orthorhombic KNa$_{2}$MgH$_{5}$ (Immm)
functional: r2SCAN
K 3p electron count per atom (filled states): 6.0
K 3p-band center vs. VBM (occupied states): -13.29 eV
H 1s electron count per atom (filled states): 1.6
H 1s-band center vs. VBM (occupied states): -1.69 eV

orthorhombic Er$_{5}$Ni$_{2}$Te$_{2}$ (Cmcm)
functional: r2SCAN
Er 5d electron count per atom (filled states): 2.1
Er 5d-band center vs. E$_{F}$ (occupied states): -2.24 eV
Ni 3d electron count per atom (filled states): 8.8
Ni 3d-band center vs. E$_{F}$ (occupied states): -2.22 eV
Te 5s electron count per atom (filled states): 1.7
Te 5s-band center vs. E$_{F}$ (occupied states): -12.40 eV

Ba3NiSb2O9 (P63/mmc)
functional: r2SCAN+U
Sb 5p electron count per atom (filled states): 1.1
Sb 5p-band center vs. VBM (occupied states): -4.21 eV
O 2p electron count per atom (filled states): 5.2
O 2p-band center vs. VBM (occupied states): -1.83 eV

cubic Ba$_{2}$PbUO$_{6}$ (Fm-3m)
functional: r2SCAN
Ba 5p electron count per atom (filled states): 5.9
Ba 5p-band center vs. VBM (occupied states): -13.25 eV
Pb 6s electron count per atom (filled states): 1.8
Pb 6s-band center vs. VBM (occupied states): -5.73 eV
Pb 6p electron count per atom (filled states): 1.0
Pb 6p-band center vs. VBM (occupied states): -4.09 eV

CoNi (P4/nmm)
functional: r2SCAN
Co 3d electron count per atom (filled states): 7.7
Co 3d-band center vs. E$_{F}$ (occupied states): -3.00 eV
Ni 3d electron count per atom (filled states): 8.8
Ni 3d-band center vs. E$_{F}$ (occupied states): -2.35 eV

tetragonal Li$_{4}$RaN$_{2}$ (I4$_{1}$/amd)
functional: r2SCAN
N 2p electron count per atom (filled states): 4.8
N 2p-band center vs. VBM (occupied states): -0.98 eV

tetragonal ScAsSe (I4/mmm)
functional: r2SCAN
Sc 3d electron count per atom (filled states): 1.7
As 4s electron count per atom (filled states): 1.7
As 4s-band center vs. E$_{F}$ (occupied states): -10.80 eV
As 4p electron count per atom (filled states): 3.5
Se 4p electron count per atom (filled states): 4.7
Se 4p-band center vs. E$_{F}$ (occupied states): -2.95 eV

cubic TaRhGe (F-43m)
functional: r2SCAN
Ta 5d electron count per atom (filled states): 3.8
Ta 5d-band center vs. VBM (occupied states): -2.05 eV
Rh 4d electron count per atom (filled states): 8.2
Rh 4d-band center vs. VBM (occupied states): -3.10 eV
Ge 4s electron count per atom (filled states): 1.4
Ge 4s-band center vs. VBM (occupied states): -8.65 eV

C5H5CuN3O6 (C2/c)
functional: r2SCAN+rVV10
N 2p electron count per atom (filled states): 2.8
N 2p-band center vs. VBM (occupied states): -6.12 eV
H 1s electron count per atom (filled states): 0.5
H 1s-band center vs. VBM (occupied states): -6.79 eV

Ba4Sr5Au2 (P2/m)
functional: r2SCAN+rVV10
Ba 5p electron count per atom (filled states): 6.0
Ba 5p-band center vs. E$_{F}$ (occupied states): -14.51 eV
Au 5d electron count per atom (filled states): 9.8
Au 5d-band center vs. E$_{F}$ (occupied states): -5.04 eV

tetragonal Cu$_{4}$NiS$_{4}$ (I-42m)
functional: r2SCAN
Cu 3d electron count per atom (filled states): 9.6
Cu 3d-band center vs. E$_{F}$ (occupied states): -2.70 eV
Ni 3d electron count per atom (filled states): 8.7
Ni 3d-band center vs. E$_{F}$ (occupied states): -2.24 eV
S 3p electron count per atom (filled states): 4.9
S 3p-band center vs. E$_{F}$ (occupied states): -4.27 eV

orthorhombic Ba$_{2}$AlSbTe$_{5}$ (Cmc2$_{1}$)
functional: r2SCAN+rVV10
Ba 5p electron count per atom (filled states): 6.0
Ba 5p-band center vs. VBM (occupied states): -13.16 eV
Al 3p electron count per atom (filled states): 1.8
Sb 5s electron count per atom (filled states): 1.9
Sb 5s-band center vs. VBM (occupied states): -8.46 eV
Sb 5p electron count per atom (filled states): 2.6